Calculated properties

| crystal | space group | method | result |
|---|---|---|---|
| Ta4Rh | I4/m | r²SCAN+D3(BJ)-ATM | unit cell volume 169.6 Å³; number of atoms in the cell 10 |
| In2GaBP4 | Aem2 | PET-OMat-S+D3(BJ) (machine-learned potential) | conventional cell volume 637.3 Å³; number of atoms in the cell 32; volume per atom 19.91 Å³ |
| Na9NTe3 | Pm-3m | DFT (r2SCAN) | unit cell volume (Z = 1) 330.9 Å³; volume per atom 25.45 Å³ |
| RhSn2 | I4/mcm | hybrid DFT (HSE06) | unit cell volume 232.9 Å³; number of atoms in the cell 12 |
| NiAs-type BaO | - | r²SCANh | cell volume V 81.68 Å³; number of atoms in the cell 4; volume per atom 20.42 Å³ |
| monoclinic InSe | C2/m | PET-OMAD-S+D3(BJ) (machine-learned potential) | unit cell volume (Z = 4) 190.1 Å³; volume per atom 23.77 Å³ |
| ZnSiO3 | R3c | SevenNet-l3i5 (machine-learned potential) | cell volume V (hexagonal axes, 30 atoms) 261.8 Å³ |
| GdNi2GaSi2 | Cmcm | PBE+U | volume of the unit cell 368.6 Å³; number of formula units Z 4 |
| SrHBr | P4/nmm | DFT (LDA) | unit-cell volume 120.5 Å³; number of formula units Z 2; volume per atom 20.09 Å³ |
| CaCuSb2 | P4/nmm | DFT-PBEsol | unit cell volume (8 atoms) 182.9 Å³ |
| GeSb2Te4 | I-4m2 | DFT-PBEsol | volume of the unit cell 429.5 Å³; number of formula units Z 2; volume per atom 30.68 Å³ |
| TaV2Ge2 | P4/mbm | DFT (r2SCAN) | volume of the unit cell 147.9 Å³; number of atoms in the cell 10 |
| Cs2HgCl4 | Pnma | RPBE | unit cell volume (Z = 4) 1256 Å³ |
| CoNiGe4 | R-3m | PET-OMat-S (machine-learned potential) | unit-cell volume (hexagonal axes, 18 atoms) 274.8 Å³ |
| PbLa2ZrO6 | R32 | SevenNet-0 (machine-learned potential) | unit cell volume (hexagonal axes) 524.8 Å³; number of atoms in the cell 30 |
| Tb5Al4C6H2 | R3m | DFT (r2SCAN) | volume of the conventional unit cell (hexagonal axes, 51 atoms) 712.0 Å³; volume per atom 13.96 Å³ |
| KFeO(SeO3) | P1 | DFT-PBE | conventional cell volume 112.0 Å³; number of atoms in the cell 7 |
| Cu5Ni3 | Cmmm | EAM (force field) | volume of the unit cell 183.7 Å³; number of formula units Z 2 |
| VNiGe | Pnma | PET-MAD-S 1.6 (machine-learned potential) | unit cell volume 153.8 Å³; number of atoms in the cell 12; volume per atom 12.82 Å³ |
| Sc2GeO5 | C2/c | DFT (r2SCAN) | conventional cell volume 797.4 Å³; number of formula units Z 8; volume per atom 12.46 Å³ |
| Co2PtSi6 | I4/mmm | DFT (r2SCAN) | unit-cell volume (18 atoms) 245.0 Å³ |
| ScAg3As2O8 | C2/m | MACE-MPA-0 (machine-learned potential) | volume of the conventional unit cell (Z = 2) 396.9 Å³ |
| Na2TlPTe4 | I-42m | MS2 | conventional cell volume 542.7 Å³; number of formula units Z 2 |
| BaZr(BO3)2 | R-3 | DFT (r2SCAN) | unit cell volume (hexagonal axes, 30 atoms) 394.5 Å³ |